Q: What does GGA-PBE give for Sr2HfRuO6 (I4/m, No. 87)?
A: The cell volume (20 atoms) is 262.8 Å³.

Q: What does GFN1-xTB (tight binding) give for γ-copper monoiodide?
A: The conventional cell volume is 237.5 Å³ and the number of atoms in the cell is 8.

Task: estimate the SCAN result for B2 RuAl (Pm-3m).
Answer: conventional cell volume (2 atoms) 26.05 Å³ and volume per atom 13.02 Å³

Task: estimate the GGA-PBE result for the barium gold selenide BaAu$_{2}$Se$_{2}$ (I4$_{1}$/amd).
Answer: unit cell volume (20 atoms) 613.8 Å³

Q: What does r²SCAN give for NaTlTa2O6 (R-3)?
A: The conventional cell volume (hexagonal axes) is 919.2 Å³ and the number of atoms in the cell is 60.

Task: estimate the r²SCAN result for CoCuO4 (Cmmm).
Answer: cell volume 110.0 Å³ and number of atoms in the cell 12

Q: What does r2SCAN+rVV10 give for thallium fluorosilicate (P$\bar{3}$m1)?
A: The unit cell volume (9 atoms) is 132.8 Å³.

Q: What does r2SCAN+U give for Ra6NpO8 (Fm-3m)?
A: The cell volume is 1415 Å³, the number of formula units Z is 4 and the volume per atom is 23.58 Å³.

Task: estimate the WC result for Ge1 Si1 (P$\bar{3}$m1).
Answer: unit cell volume 85.63 Å³ and number of atoms in the cell 4

Task: estimate the r²SCAN result for B2 Fe1 O4 (C2/c).
Answer: volume of the unit cell 221.5 Å³, number of atoms in the cell 28 and volume per atom 7.910 Å³

Task: estimate the GGA-PBEsol result for O4 Sn1 Te1 (Cmmm).
Answer: unit cell volume 160.9 Å³, number of atoms in the cell 12 and volume per atom 13.40 Å³

Q: What does r²SCAN give for Al1 B2 Lu1 O6 (R$\bar{3}$)?
A: The cell volume (hexagonal axes) is 284.4 Å³ and the number of formula units Z is 3.

Q: What does r²SCAN give for Hf2TiAlC (P4/mmm)?
A: The cell volume V is 82.85 Å³, the number of atoms in the cell is 5 and the volume per atom is 16.57 Å³.

Task: estimate the PBE+U result for Eu2 Ni12 P6 Si1 (P$\bar{6}$).
Answer: unit-cell volume (21 atoms) 268.4 Å³ and volume per atom 12.78 Å³

Q: What does r²SCAN give for the Co-Be compound CoBe$_{3}$ (Fm$\bar{3}$m)?
A: The volume of the unit cell (16 atoms) is 131.2 Å³.

Q: What does LDA give for dinickel silicide (Fm$\bar{3}$m)?
A: The cell volume is 141.6 Å³, the number of atoms in the cell is 12 and the volume per atom is 11.80 Å³.

Task: estimate the PET-OMAD-S (machine-learned potential) result for the lanthanum yttrium antimonide La$_{5}$Y$_{3}$Sb$_{8}$ (R$\bar{3}$m).
Answer: cell volume V (hexagonal axes, Z = 3) 1536 Å³

Q: What does r²SCAN give for the lithium nickel arsenide LiNi$_{4}$As$_{2}$ (P4$_{2}$/mnm)?
A: The cell volume (14 atoms) is 182.3 Å³.

Q: What does PBEsol+D3(BJ) give for carbonyl sulphide (R3m)?
A: The unit cell volume (hexagonal axes, 9 atoms) is 177.5 Å³ and the volume per atom is 19.72 Å³.

Task: estimate the r2SCANh result for the lithium scandium zirconium nitride Li$_{6}$ScZr$_{2}$N$_{5}$ (Cm).
Answer: volume of the unit cell (Z = 2) 306.3 Å³ and volume per atom 10.94 Å³

Task: estimate the SevenNet-l3i5 (machine-learned potential) result for the lanthanum copper silicide La$_{3}$Cu$_{4}$Si$_{4}$ (I$\bar{4}$3m).
Answer: unit cell volume 421.9 Å³, number of atoms in the cell 22 and volume per atom 19.18 Å³

Q: What does r²SCAN give for B36 C1 Sc2 Si9 (Cm)?
A: The unit cell volume is 955.2 Å³ and the number of atoms in the cell is 96.

Task: estimate the GGA-PBE result for the lanthanum yttrium aluminum oxide LaY$_{3}$Al$_{4}$O$_{12}$ (Im$\bar{3}$m).
Answer: volume of the unit cell 417.8 Å³, number of atoms in the cell 40 and volume per atom 10.44 Å³

Task: estimate the r²SCAN result for Sr2CeBiO6 (P21/c).
Answer: unit-cell volume 315.0 Å³ and number of atoms in the cell 20

Task: estimate the PET-MAD-S 1.6 (machine-learned potential) result for the Sr-Ga compound SrGa$_{4}$ (Fmmm).
Answer: volume of the unit cell (20 atoms) 416.3 Å³ and volume per atom 20.82 Å³

Q: What does MACE-MPA-0+D3(BJ) (machine-learned potential) give for In4AlSb5 (I-4m2)?
A: The unit cell volume is 668.7 Å³, the number of formula units Z is 2 and the volume per atom is 33.43 Å³.

Task: estimate the SevenNet-l3i5 (machine-learned potential) result for the scandium oxide Sc$_{2}$O (P$\bar{3}$m1).
Answer: unit-cell volume (Z = 1) 45.44 Å³ and volume per atom 15.15 Å³

Task: estimate the r2SCAN0 result for MgZrF6 (R-3).
Answer: cell volume (hexagonal axes, Z = 3) 373.2 Å³ and volume per atom 15.55 Å³

Q: What does r²SCAN give for MoPd4Au3 (I4/mmm)?
A: The volume of the unit cell is 254.8 Å³ and the number of formula units Z is 2.

Task: estimate the GGA-PBE result for SrTe2 (Pa-3).
Answer: volume of the unit cell 499.2 Å³ and number of atoms in the cell 12

Q: What does MACE-MPA-0 (machine-learned potential) give for the platinum germanide Pt$_{3}$Ge$_{4}$ (C2/m)?
A: The cell volume V (14 atoms) is 251.5 Å³.

Task: estimate the r²SCAN result for O28 Sb5 Y11 (Pm).
Answer: cell volume V (44 atoms) 586.5 Å³